Calculated properties

| formula | space group | method | remark | result |
|---|---|---|---|---|
| Si2Ge3C | Imm2 | DFT-PBEsol | - | cell volume (Z = 2) 213.2 Å³ |
| TaAlCoCu3 | R3m | EAM (force field) | - | cell volume (hexagonal axes, Z = 3) 241.7 Å³ |
| Ca2BiInS5 | Cmc21 | DFT-HSE06 | - | cell volume (36 atoms) 848.6 Å³; volume per atom 23.57 Å³ |
| Ti5ZnSb2 | I4/mcm | DFT-PBEsol | - | cell volume 547.3 Å³; number of formula units Z 4 |
| In3S4 | C2/m | DFT-PBEsol | - | cell volume 311.5 Å³; number of atoms in the cell 14; volume per atom 22.25 Å³ |
| PtNi3Ti2Si2 | Pm | DFT-PBEsol | - | cell volume 101.9 Å³; number of atoms in the cell 8 |
| CsRb2InBr2Cl2 | P2/m | DFT-r2SCAN | - | cell volume 318.6 Å³; number of formula units Z 1 |
| V3PtGeSi3 | P4mm | DFT-r2SCAN | - | cell volume 107.2 Å³; number of formula units Z 1; volume per atom 13.40 Å³ |
| BaCu2Ga | R-3m | DFT-r2SCAN | - | cell volume (hexagonal axes, 12 atoms) 269.6 Å³ |
| 3R-WS2 | - | r2SCAN+rVV10 | - | cell volume (hexagonal axes, 9 atoms) 163.1 Å³; volume per atom 18.12 Å³ |
| LiNb2O5 | P-1 | r2SCANh | - | cell volume 182.6 Å³; number of atoms in the cell 16 |
| HfFe5 | P2/m | DFT-PBEsol | doubtful: it relaxed to a cell whose proportions differ from the given one's by over 8% | cell volume 73.73 Å³; number of formula units Z 1 |
| PtNi3 | R-3m | SOGGA | - | cell volume (hexagonal axes, 12 atoms) 141.3 Å³ |
| Ba2Se3 | I41md | HISS+SOC | - | cell volume 645.0 Å³; number of formula units Z 4 |
| MoOF4 | P21/c | r2SCAN+rVV10 | - | cell volume (Z = 8) 673.9 Å³ |
| Sn3PtS4Se2Te2 | P1 | rVV10 | - | cell volume (Z = 1) 306.7 Å³ |
| Ra5BiSc2O7 | P4/mmm | DFT-r2SCAN | - | cell volume (Z = 1) 326.1 Å³; volume per atom 21.74 Å³ |
| Sn3Ge12Si | R3m | DFT-r2SCAN | - | cell volume (hexagonal axes, 48 atoms) 1196 Å³ |
| Pb2UP2O10 | C2/m | MACE-MPA-0 (machine-learned potential) | doubtful: it relaxed to a cell whose proportions differ from the given one's by over 8% | cell volume 510.9 Å³; number of formula units Z 2 |
| ZnSe | P63mc | r2SCAN+rVV10 | - | cell volume 717.8 Å³; number of formula units Z 16 |
| Zr2CuAl | I4/mmm | TM | - | cell volume (Z = 2) 143.9 Å³ |
| MnFeTi4O8 | F-43m | SevenNet-0 (machine-learned potential) | - | cell volume (Z = 4) 637.3 Å³ |
| SiF4 | I-43m | PET-OMat-S+D3(BJ) (machine-learned potential) | - | cell volume 158.6 Å³; number of formula units Z 2 |
| MgGdCu2 | Fm-3m | DFT-HSE06 | - | cell volume (16 atoms) 306.7 Å³ |
| Pd4Cd4Bi | C2/m | MACE-MPA-0 (machine-learned potential) | - | cell volume 341.9 Å³; number of formula units Z 2 |
| ordered HgTe0.5S0.5 | P4/mmm | DFT-PBEsol | - | cell volume (4 atoms) 96.15 Å³ |
| Sr2PbSe3 | P-3m1 | AM05 | - | cell volume (Z = 1) 178.9 Å³ |
| NaBeN | P213 | DFT-r2SCAN | - | cell volume (Z = 4) 114.8 Å³ |
| CdZnO2 | P1 | MACE-MPA-0 (machine-learned potential) | - | cell volume 115.9 Å³; number of formula units Z 2; volume per atom 14.49 Å³ |
| InHf2GeTe2 | P-4m2 | r2SCAN+rVV10 | - | cell volume 133.3 Å³; number of atoms in the cell 6 |
| Y3P2Bi | P-3m1 | DFT-r2SCAN | - | cell volume (Z = 2) 305.5 Å³ |
| La3MnP3Se | R3m | DFT-r2SCAN | - | cell volume (hexagonal axes) 652.8 Å³; number of atoms in the cell 24 |